Fe3 Li2 Na1 O6 (C2/m) by PBEsol (remark: doubtful) -> volume per atom 9 Å3/atom
Al1 Ir2 Sr1 Ti1 (I-4m2) by r2SCAN -> L* value 74, a* 6, b* -4, chroma in the CIE L*a*b* colour space 8
1:2 ordered perovskite Ba$_3$ZnTa$_2$O$_9$, (10-11)-oriented surface, half a plane of ZnO$_2$ termination above BaO by r2SCAN -> outward shift δz of outer Zn atoms with respect to mid-slab -0.61 Å, outward shift δz of outer O atoms with respect to mid-slab -0.33 Å
Mg1 Ni1 O8 P2 Sr1 (P-1) by r²SCAN+U -> high-frequency edge of the phonon DOS 1166 cm^-1, zone-center wavenumber ν$_{LO}$ of the highest longitudinal mode 1165 cm^-1, DOS-weighted average phonon frequency ω$_{av}$ 466 cm^-1, θ$_D$ (from mean phonon frequency) 894 K, largest phonon band gap 268 cm^-1, ZPE 86.7 meV atom⁻¹
Mg1 Pd1 Sc2 (P4/mmm) by r2SCAN -> spectral extent of optical hyperbolicity 0.00 eV, mean imaginary part of the interband dielectric function from 800 to 2500 nm 28
BaFe(SeO4)2 (P-1), at 600 K by r²SCAN+U -> a-axis phonon thermal conductivity κ$_{ph}$ 1.4 W/(m K), lattice thermal conductivity κ$_l$ in the b direction 1.4 W/(m K), κ$_{ph}$ ∥ c 0.99 W/(m K)
hexagonal MnSb(10-10)/tetragonal Ga$_2$AsP(112) [zincblende (110)] junction by r²SCAN+rVV10 -> shortest interatomic distance across the interface 2.62 Å, interface dipole potential 0.0411 eV
Au1 Ca2 Ge4 Ir3 (P-4m2) by r2SCAN -> calculated band gap E$_g$ 0.0 eV
Al4 Co1 Cu1 Ta4 (Amm2) by PET-OMat-S (machine-learned potential) -> E$_{form}$ -0.2 eV atom⁻¹
Cl6 Cs2 Ir1 Tl1 (Fm-3m) by PBEsol -> calculated band gap E$_g$ 1.6 eV
ordered Mg$_{0.5}$Zn$_{0.5}$Se (P3m1), negative charge carriers (e⁻) by HSE06 + SOC -> peak thermoelectric power factor per relaxation time at room temperature 1.5 ×10¹⁰ W/(m K² s), peak thermoelectric power factor per relaxation time at 600 K 8.6 ×10¹⁰ W/(m K² s), peak thermoelectric power factor per relaxation time at 900 K 26 ×10¹⁰ W/(m K² s)
ScIn2CrO6 (R3) by r²SCAN+U and HSE06 (remark: signs depend on the cell's orientation) -> piezoelectric stress coefficient e$_{11}$ 0.05 C/m2, piezoelectric stress coefficient e$_{14}$ 0.08 C/m2, piezoelectric stress coefficient e$_{15}$ -0.08 C/m2, piezoelectric stress coefficient e$_{22}$ 0.05 C/m2, piezoelectric stress coefficient e$_{31}$ -0.05 C/m2, piezoelectric stress coefficient e$_{33}$ -1.09 C/m2